Calculated properties

At the DFT-PBEsol level, HfZrAs2S2 (Imm2) shows a bulk modulus of 114 GPa.